Simulation summary

[r2SCAN+rVV10, at 300 K with vibrations] Ta₈W in I4/mmm: volume at 300 K with vibrations by r2SCAN = 17.71 Å³ per atom
[r2SCAN, at 300 K with vibrations] LaHf₃N₄ in P6₃/mmc: volume at 300 K with vibrations by r2SCAN = 13.04 Å³ per atom